Computed values

SevenNet-0 (machine-learned potential) predicts that Ni5CoFeMn [Pmmm] has a unit-cell volume (Z = 1) of 88.86 Å³.

r²SCAN+rVV10 predicts that WRuO6 [P4/m] has a unit-cell volume of 100.7 Å³ and a number of atoms in the cell of 8.

DFT-r2SCAN predicts that Co4B2H [I-42m] has a unit-cell volume of 107.7 Å³ and a number of atoms in the cell of 14.

DFT-PBE predicts that Mg5ZnO6 [Cmmm] has a unit-cell volume of 234.4 Å³ and a number of atoms in the cell of 24.

DFT-r2SCAN predicts that RbGdSe2O8 [C2/m] has a unit-cell volume (24 atoms) of 449.5 Å³.

DFT-r2SCAN predicts that Ti4CoPd [P4/mmm] has a unit-cell volume (6 atoms) of 91.11 Å³.

vdW-DF-cx gives HfZrGe2As2 [P4mm] a unit-cell volume of 111.2 Å³ and a number of atoms in the cell of 6.

r²SCAN+U gives NaCuPdF6 [P42nm] a unit-cell volume of 223.6 Å³ and a number of formula units Z of 2.

rigid-ion Morse (force field) gives tin dioxide [C2/c] a unit-cell volume of 402.6 Å³, a number of atoms in the cell of 24 and a volume per atom of 16.78 Å³.

DFT-r2SCAN predicts that Ti2B2C [R-3m] has a unit-cell volume (hexagonal axes) of 137.8 Å³ and a number of formula units Z of 3.

DFT-PBEsol predicts that Cu3Se2 [P-421m] has a unit-cell volume (Z = 2) of 168.6 Å³.

DFT-r2SCAN gives Be3Cu2Y [P6/mmm] a unit-cell volume of 77.04 Å³ and a number of atoms in the cell of 6.

DFT-r2SCAN predicts that PmTa26C27 [P-3m1] has a unit-cell volume of 610.2 Å³ and a number of atoms in the cell of 54.

GFN1-xTB (tight binding) gives Ir7Ta [Fm-3m] a unit-cell volume (Z = 4) of 471.2 Å³.

DFT-PBE gives InPt4Dy [F-43m] a unit-cell volume (24 atoms) of 445.9 Å³.

DFT-r2SCAN predicts that La4Si3O12 [I-43d] has a unit-cell volume (76 atoms) of 1101 Å³ and a volume per atom of 14.49 Å³.

PET-MAD-S 1.6+D3(BJ) (machine-learned potential) predicts that Pb3CdO4 [P4mm] has a unit-cell volume of 150.2 Å³ and a number of formula units Z of 1.

DFT-r2SCAN gives Sr3EuN2Cl2 [Cm] a unit-cell volume (Z = 2) of 361.0 Å³.

DFT-PBEsol gives CaHg3 [Pm-3m] a unit-cell volume (Z = 1) of 96.11 Å³.

DFT-PBE predicts that InScS3 [P63/mmc] has a unit-cell volume (10 atoms) of 235.1 Å³.

SevenNet-0 (machine-learned potential) predicts that NiSr2TeO6 [P4/mbm] has a unit-cell volume (Z = 2) of 262.0 Å³.

SOGGA11 gives Sc2SiSe [Cmcm] a unit-cell volume of 316.2 Å³, a number of atoms in the cell of 16 and a volume per atom of 19.76 Å³.

PET-OMAD-S (machine-learned potential) gives Sn2VWS8 [C2/m] a unit-cell volume of 514.6 Å³ and a number of atoms in the cell of 24.

DFT-PBEsol gives MgAl2ZrO6 [P4/mmm] a unit-cell volume of 95.32 Å³ and a number of formula units Z of 1.